Computed values

formula  space group  method  remark  result
tetragonal TiSn₂O₄  P4₂/mbc  DFT-PBEsol  -  total spin moment per formula unit 0.00 μB
cubic elpasolite Cs₂KMnF₆  -  PBE+D3  -  magnetic moment 4.0 μB per formula unit
hexagonal ZrAgSn  P6₃mc  DFT-r2SCAN  -  total magnetic moment per formula unit 0.00 μB
tetragonal SrPbS₂  I4₁/amd  DFT-r2SCAN  -  total spin moment per formula unit 0.00 μB
rhombohedral HfZr₂CrF₁₂  R3̄m  DFT-PBE  another spin order may be lower  total magnetic moment 4.51 μB/formula unit
orthorhombic InAlSeS₂  Cmc2₁  HSE06+D3  -  net moment 0.00 μB/formula unit
monoclinic V₅Ru₆Si  P2/m  DFT-r2SCAN  -  total magnetic moment per formula unit 0.00 μB
tetragonal PbZr₂TiO₈  I4̄2m  DFT-r2SCAN  -  total spin moment 0.00 μB/formula unit
tetragonal Ca₃ScAlSb₄  P4₁  DFT-r2SCAN  -  magnetic moment 0.00 μB per formula unit
monoclinic La₄O₄(O₂)₃  C2/m  r2SCAN+rVV10  the magnetic order is undecided  net moment 0.00 μB/formula unit
cubic Cr₆GaAl  Pm3̄  DFT-r2SCAN  -  net moment per formula unit 0.00 μB
orthorhombic NbCo₆Ti₅  Cmmm  r2SCAN+rVV10  another spin order may be lower  magnetic moment 6.52 μB per formula unit
monoclinic Nb₂CrMn₃Co₆  C2/m  DFT (LDA)  another spin order may be lower  magnetic moment 17.83 μB per formula unit
monoclinic lead(II) iodide (PbI₂)  P2₁/c  r2SCAN+rVV10  -  magnetic moment per formula unit 0.00 μB
trigonal Cd₅Se₄S  P3m1  DFT-r2SCAN  -  total magnetic moment 0.00 μB per formula unit
tetragonal LiBaAuSb₂  P4/nmm  DFT-r2SCAN  -  net magnetic moment 0.00 μB/formula unit
cubic Yb₄Os₆O₁₉  I23  DFT-r2SCAN  -  total spin moment per formula unit 0.00 μB
tetragonal Mg₂TeSe  P4̄m2  r2SCAN+rVV10  -  total spin moment per formula unit 0.00 μB
monoclinic HgCN₅H₂  P2₁/c  r2SCAN+rVV10  -  net magnetic moment 0.00 μB/formula unit
orthorhombic FeNiSbAs  Pmn2₁  DFT-r2SCAN  -  total magnetic moment 1.75 μB/formula unit
Heusler FeCo₂Ge  -  LAK  -  magnetic moment 6.0 μB per formula unit
hexagonal hafnium mononitride (HfN)  P6₃/mmc  DFT-PBEsol  -  total spin moment per formula unit 0.00 μB
Sr3FeTiO7  I4mm  r2SCAN+U  the magnetic order is undecided  magnetic moment per formula unit 4.00 μB
cubic AgAuZn₂  Fm3̄m  DFT-r2SCAN  -  magnetic moment 0.00 μB/formula unit
tetragonal HgInAlS₄  I4̄  DFT-r2SCAN  -  magnetic moment per formula unit 0.00 μB
tetragonal Ba₃As₂O  P4mm  r2SCAN+rVV10  -  magnetic moment per formula unit 0.00 μB
h-holmium manganite  -  r2SCAN+rVV10  4f moments left out  net moment 1.33 μB/formula unit
tetragonal CrCoPt₆  P4mm  r2SCAN+rVV10  -  total spin moment 0.00 μB/formula unit
tetragonal CoPt₃  P4/mmm  WC  -  net magnetic moment 2.82 μB/formula unit
trigonal Ca₃La₂Mg₄  P3̄m1  DFT-r2SCAN  -  total magnetic moment 1.21 μB/formula unit
hexagonal KBa₃Ru₂O₉  P6₃/mmc  DFT-r2SCAN  another spin order may be lower  total spin moment per formula unit 5.00 μB
monoclinic K₃Na₂IrO₆  C2/m  DFT-r2SCAN  -  magnetic moment 2.00 μB/formula unit